DFT results

According to r2SCAN+U, LiCo(SO4)F (P-1) has an electron occupation of the 3d subshell per cobalt atom of 7.2, a band center ε_3d − E_VBM of occupied Co states of -2.28 eV, an electron occupation of the 3p subshell per sulfur atom of 1.2, a band center ε_3p − E_VBM of occupied S states of -7.12 eV, an electron occupation of the 2p subshell per oxygen atom of 5.0 and a band center ε_2p − E_VBM of occupied O states of -3.85 eV.
At the r2SCAN+rVV10 level, AgNO2 (C2) shows an electron occupation of the 4d subshell per silver atom of 9.8, a band center ε_4d − E_VBM of occupied Ag states of -2.46 eV, an electron occupation of the 2p subshell per nitrogen atom of 2.5, a band center ε_2p − E_VBM of occupied N states of -7.50 eV, an electron occupation of the 2p subshell per oxygen atom of 4.4 and a band center ε_2p − E_VBM of occupied O states of -4.98 eV.
At the r²SCAN level, Mg3O6W (P21/c) shows an electron occupation of the 5d subshell per tungsten atom of 3.0, a band center ε_5d − E_VBM of occupied W states of -4.28 eV, an electron occupation of the 2p subshell per oxygen atom of 5.2 and a band center ε_2p − E_VBM of occupied O states of -2.10 eV.
According to r²SCAN, Ba3Au4Zn2 (C2/m) has an electron occupation of the 5p subshell per barium atom of 6.0, a barium 5p band centre (filled states only, Fermi level at zero) of -14.04 eV, an electron occupation of the 5d subshell per gold atom of 9.8, a gold 5d band centre (filled states only, Fermi level at zero) of -4.63 eV, an electron occupation of the 3d subshell per zinc atom of 10 and a zinc 3d band centre (filled states only, Fermi level at zero) of -7.64 eV.
According to r²SCAN, InPdSr4 (C2/c) has an electron occupation of the 4d subshell per palladium atom of 9.7, a palladium 4d band centre (filled states only, Fermi level at zero) of -2.80 eV, an electron occupation of the 5s subshell per indium atom of 1.7, an indium 5s band centre (filled states only, Fermi level at zero) of -5.17 eV, an electron occupation of the 5p subshell per indium atom of 3.6 and an indium 5p band centre (filled states only, Fermi level at zero) of -0.94 eV.
According to r2SCAN+rVV10, I6NaRb2Sc (Fm-3m) has an electron occupation of the 4p subshell per rubidium atom of 6.0, a band center ε_4p − E_VBM of occupied Rb states of -10.45 eV, an electron occupation of the 3d subshell per scandium atom of 1.6, an electron occupation of the 5p subshell per iodine atom of 5.5 and a band center ε_5p − E_VBM of occupied I states of -1.43 eV.
According to r²SCAN, lead zirconate (P4mm) has an electron occupation of the 2p subshell per oxygen atom of 4.9 and a band center ε_2p − E_VBM of occupied O states of -2.16 eV.
According to r²SCAN, AlBBa2Pd6 (R-3m) has an electron occupation of the 5p subshell per barium atom of 5.9, a barium 5p band centre (filled states only, Fermi level at zero) of -13.41 eV, an electron occupation of the 4d subshell per palladium atom of 9.4, a palladium 4d band centre (filled states only, Fermi level at zero) of -3.05 eV, an electron occupation of the 3p subshell per aluminum atom of 2.3 and an aluminum 3p band centre (filled states only, Fermi level at zero) of -2.67 eV.
At the r²SCAN level, AgGeSr2 (Fm-3m) shows an electron occupation of the 4d subshell per silver atom of 9.9, a silver 4d band centre (filled states only, Fermi level at zero) of -4.59 eV, an electron occupation of the 4s subshell per germanium atom of 1.7, a germanium 4s band centre (filled states only, Fermi level at zero) of -7.49 eV, an electron occupation of the 4p subshell per germanium atom of 4.0 and a germanium 4p band centre (filled states only, Fermi level at zero) of -0.99 eV.
At the r²SCAN level, Ba2O5Sc2 (Pnma) shows an electron occupation of the 5p subshell per barium atom of 5.9, a band center ε_5p − E_VBM of occupied Ba states of -10.50 eV, an electron occupation of the 3d subshell per scandium atom of 1.3, a band center ε_3d − E_VBM of occupied Sc states of -2.10 eV, an electron occupation of the 2p subshell per oxygen atom of 5.2 and a band center ε_2p − E_VBM of occupied O states of -1.60 eV.
At the r²SCAN level, BaO7P2Rb2 (R32) shows an electron occupation of the 4p subshell per rubidium atom of 6.0, a band center ε_4p − E_VBM of occupied Rb states of -9.42 eV, an electron occupation of the 5p subshell per barium atom of 5.9, a band center ε_5p − E_VBM of occupied Ba states of -9.99 eV, an electron occupation of the 3p subshell per phosphorus atom of 1.1 and a band center ε_3p − E_VBM of occupied P states of -4.72 eV.
According to r²SCAN, AlFeRh2 (P4/mmm) has an electron occupation of the 4d subshell per rhodium atom of 8.5, a rhodium 4d band centre (filled states only, Fermi level at zero) of -3.25 eV, an electron occupation of the 3d subshell per iron atom of 6.4, an iron 3d band centre (filled states only, Fermi level at zero) of -4.08 eV, an electron occupation of the 3p subshell per aluminum atom of 2.2 and an aluminum 3p band centre (filled states only, Fermi level at zero) of -4.35 eV.